Within DFT-r2SCAN, Pt4Ag3Sn (No. 139) is found to have a unit cell volume (Z = 2) of 264.0 Å³. Within DFT-r2SCAN, AgRhSe4 (No. 10) is found to have a unit-cell volume (6 atoms) of 131.5 Å³ and a volume per atom of 21.91 Å³. SnSiSe4 (I-42m) was studied in r2SCAN+rVV10, where its cell volume V equals 327.8 Å³ and its number of formula units Z equals 2. Within DFT-HSE06, ScSbO4 (No. 65) is found to have a unit cell volume (Z = 2) of 141.6 Å³. Within MACE-MPA-0 (machine-learned potential), LaRhP (I41md) is found to have a unit cell volume of 245.7 Å³, a number of formula units Z of 4 and a volume per atom of 20.48 Å³. Within DFT-r2SCAN, RbBrCl2 (No. 166) is found to have a cell volume (hexagonal axes) of 366.7 Å³, a number of atoms in the cell of 12 and a volume per atom of 30.56 Å³. LaCuP2 (No. 129) was studied in r2SCAN+rVV10, where its cell volume V equals 150.3 Å³ and its number of formula units Z equals 2. Within PET-OMat-S (machine-learned potential), CdZnTe2 (No. 156) is found to have a volume of the conventional unit cell (4 atoms) of 131.6 Å³.